Computed values

At the r2SCAN and r2SCAN+rVV10 level, LiC3O3N3H3Cl (space group R3m) shows an ion-clamped dielectric constant of 2.57, an ionic contribution to the dielectric constant of 1.69, an optical refractive index of 1.60, a birefringence of 0.278, a reflectivity below the band gap of 0.054 and an optical polarizability of 12.9 Å³ per formula unit.

According to HSE06 hybrid DFT, AlGaCu₂Se₄ (space group I4̄2m, #121) has an ion-clamped dielectric constant of 7.00, an optical refractive index of 2.65, a birefringence of 0.055, a reflectivity below the band gap of 0.204 and an optical polarizability of 27.6 Å³ per formula unit. Measurements on CuAl0.5Ga0.5Se2 (alloy, I-42d) find an electronic permittivity of 6.48 (single crystal, in the basal plane, from reflectivity at 3000-4000 cm-1, infrared reflectivity).

According to r2SCAN meta-GGA, γ-CuBr (space group F4̄3m, #216) has an ion-clamped dielectric constant of 5.08, an ionic contribution to the dielectric constant of 2.19, an optical refractive index of 2.25, a birefringence of 0.000, a reflectivity below the band gap of 0.149 and an optical polarizability of 6.22 Å³ per formula unit. Experiment gives it an electronic permittivity of 4.08 (square of refractive index) and a refractive index of 2.12 (cubic).

According to r2SCANh, MoMg₃N₄ (space group Pmn2₁, #31) has an ion-clamped dielectric constant of 4.70, a minimum optical phonon frequency at q = 0 of 152 cm⁻¹ and a max. Gamma-point phonon frequency (incl. LO/TO splitting) of 901 cm⁻¹.